First-principles data

CuAu₃ [P4/mmm, No. 123] by EAM (force field) => volume of the conventional unit cell 62.86 Å³, number of formula units Z 1
CrWTa₄ [P4/mmm, No. 123] by HSE06 => volume of the conventional unit cell 99.44 Å³, number of atoms in the cell 6
NiW₂ [I4/mcm, No. 140] by r2SCAN => volume of the conventional unit cell (12 atoms) 168.2 Å³
AgSe [F-43m] by MACE-MPA-0 (machine-learned potential) => volume of the conventional unit cell 221.8 Å³, number of atoms in the cell 8
3C-Ag by PBE => volume of the conventional unit cell 71.19 Å³, number of atoms in the cell 4
In₃Rh [Pnma, No. 62] by PET-OMat-S (machine-learned potential) => volume of the conventional unit cell 342.0 Å³, number of atoms in the cell 16, volume per atom 21.37 Å³
Ti₃WN₄ [P3̄m1, No. 164] by LDA => volume of the conventional unit cell (Z = 1) 75.71 Å³
LiHF₂ [R3̄m, No. 166] by PBEsol => volume of the conventional unit cell (hexagonal axes) 100.8 Å³, number of formula units Z 3
TaTl₃S₄ [I4̄3m, No. 217] by r²SCAN+D3 => volume of the conventional unit cell (Z = 2) 451.5 Å³
Pt₂NbSe₃Te₃ [Cm, No. 8] by rev-vdW-DF2 => volume of the conventional unit cell 443.0 Å³, number of atoms in the cell 18, volume per atom 24.61 Å³
BiSc₂Se [C2/m, No. 12] by PBEsol => volume of the conventional unit cell 181.4 Å³, number of formula units Z 2, volume per atom 22.68 Å³
WSSe [R3m, No. 160] by HSE06+D3 => volume of the conventional unit cell (hexagonal axes) 171.7 Å³, number of atoms in the cell 9, volume per atom 19.08 Å³
Cu₂RhBa₂ [R3̄m, No. 166] by r2SCAN => volume of the conventional unit cell (hexagonal axes, 15 atoms) 463.2 Å³
Al₃Ni₂ [I4/mmm, No. 139] by r2SCAN => volume of the conventional unit cell 124.7 Å³, number of formula units Z 2
VMoTi₂Si₄ [Pmm2, No. 25] by PBE => volume of the conventional unit cell 116.1 Å³, number of atoms in the cell 8
VPb₃O₅ [I4/mcm, No. 140] by PBEsol => volume of the conventional unit cell 571.0 Å³, number of formula units Z 4
Li2ScBS4 [I-4] by r2SCAN => volume of the conventional unit cell 304.8 Å³, number of formula units Z 2
Fe₃SbO₁₂As₂ [P1, No. 1] by r²SCAN+U => volume of the conventional unit cell 217.6 Å³, number of formula units Z 1
In₃AgSc₄ [P4/mmm, No. 123] by r2SCAN => volume of the conventional unit cell (8 atoms) 174.2 Å³
IrSr₂LiO₆ [I4/m, No. 87] by HSE06 => volume of the conventional unit cell 243.6 Å³, number of formula units Z 2
CrCuBaF₆ [C2, No. 5] by SevenNet-0 (machine-learned potential) => volume of the conventional unit cell 296.1 Å³, number of formula units Z 2
ordered Mg₂Si₀.₅Ge₀.₅ [P4/mmm, No. 123] by r2SCAN => volume of the conventional unit cell (6 atoms) 127.8 Å³
Pd₅NiTi₂ [I4/mmm, No. 139] by MACE-MPA-0 (machine-learned potential) => volume of the conventional unit cell (16 atoms) 234.3 Å³
Al₄Ga₃InP₆As₂ [Pm, No. 6] by PBEsol => volume of the conventional unit cell 344.1 Å³, number of formula units Z 1
Pt₃PdS₈ [P3̄m1, No. 164] by r²SCAN+D3(BJ) => volume of the conventional unit cell 220.7 Å³, number of atoms in the cell 12, volume per atom 18.40 Å³
PdPtBa₂Si₄ [Amm2, No. 38] by r2SCAN => volume of the conventional unit cell 356.3 Å³, number of formula units Z 2
MgB₂S₄ [P2₁/c, No. 14] by r2SCAN => volume of the conventional unit cell (Z = 4) 499.2 Å³
orthorhombic LaScO3 [Pnma] by HSE06 => volume of the conventional unit cell 265.0 Å³, number of formula units Z 4
NbTaCa₂N₄ [P2/m, No. 10] by r2SCAN => volume of the conventional unit cell 96.48 Å³, number of formula units Z 1
Mg₄SrK [F4̄3m, No. 216] by PET-OMAD-S (machine-learned potential) => volume of the conventional unit cell (Z = 4) 756.4 Å³
Cd₂Li₂Rb₂Se₃S [C2, No. 5] by PBEsol => volume of the conventional unit cell 509.3 Å³, number of formula units Z 2, volume per atom 25.46 Å³
TiWSiGe₃ [Amm2, No. 38] by PET-OMAD-S (machine-learned potential) => volume of the conventional unit cell (Z = 2) 177.6 Å³, volume per atom 14.80 Å³